Simulation summary

r²SCAN+rVV10 predicts that TlInHfBr6 [P-31c] has an energy above hull of 67 meV/atom, a cohesive energy of 3.52 eV/atom, a density of 5.04 g/cm³ and a formation energy with spin-orbit coupling of -1.211 eV/atom.

r²SCAN+rVV10 predicts that Rb2NaYBr6 [P2_1/c] has an energy above hull of 0.0 meV/atom, a cohesive energy of 3.66 eV/atom and a density of 3.76 g/cm³.

r²SCAN+rVV10 predicts that Ba4P2O [I4mm] has an energy above hull of 9 meV/atom, a cohesive energy of 4.41 eV/atom and a density of 4.76 g/cm³.

r²SCAN+rVV10 gives Cs3Sc3PaSe8 [R-3m] an energy above hull of 4 meV/atom, a cohesive energy of 4.73 eV/atom, a density of 4.96 g/cm³ and a formation energy with spin-orbit coupling of -1.833 eV/atom.

r²SCAN+rVV10 predicts that Rb3DyBi2S6 [C2/m] (remark: 4f levels left out) has an energy above hull of 0.0 meV/atom and a density of 5.11 g/cm³.

r²SCAN+U gives LiAgUBr6 [Pnn2] an energy above hull of 12 meV/atom and a density of 5.12 g/cm³.

r²SCAN+rVV10 predicts that TlBiOSe [P4/nmm] has an energy above hull of 24 meV/atom, a cohesive energy of 3.44 eV/atom, a density of 9.32 g/cm³ and a formation energy with spin-orbit coupling of -0.696 eV/atom.

r²SCAN+rVV10 gives Pb4HgBr8 [C2/m] an energy above hull of 73 meV/atom, a cohesive energy of 2.82 eV/atom, a density of 5.83 g/cm³ and a formation energy with spin-orbit coupling of -0.807 eV/atom.

r²SCAN+rVV10 gives C15H9F5N2O2 [P-1] an energy above hull of 313 meV/atom, a cohesive energy of 5.18 eV/atom and a density of 1.79 g/cm³.

r²SCAN+rVV10 gives NaBaYCl6 [P-31c] an energy above hull of 49 meV/atom, a cohesive energy of 4.38 eV/atom and a density of 2.80 g/cm³.

r2SCAN meta-GGA gives Li2PtCl4 [P4/mmm] an energy above hull of 149 meV/atom, a cohesive energy of 3.30 eV/atom, a density of 3.84 g/cm³ and a formation energy with spin-orbit coupling of -1.285 eV/atom.

r2SCAN meta-GGA gives KCdBO3 [P6_3/mmc] an energy above hull of 40 meV/atom, a cohesive energy of 4.80 eV/atom and a density of 4.48 g/cm³.

r2SCAN meta-GGA predicts that GdYbS3 [Cmcm] has an energy above hull of 54 meV/atom, a cohesive energy of 5.17 eV/atom, a density of 6.27 g/cm³ and a formation energy with spin-orbit coupling of -2.212 eV/atom.

r²SCAN+U predicts that FrNiPdF5 [Imma] has an energy above hull of 0.0 meV/atom, a density of 6.03 g/cm³ and a formation energy with spin-orbit coupling of -2.190 eV/atom.

r²SCAN+rVV10 gives AmBr2F [Cm] an energy above hull of 0.0 meV/atom, a cohesive energy of 4.22 eV/atom, a density of 6.93 g/cm³ and a formation energy with spin-orbit coupling of -2.633 eV/atom.

r2SCAN meta-GGA predicts that CuAl(SO4)2 [C2/m] has an energy above hull of 44 meV/atom, a cohesive energy of 4.70 eV/atom and a density of 3.13 g/cm³.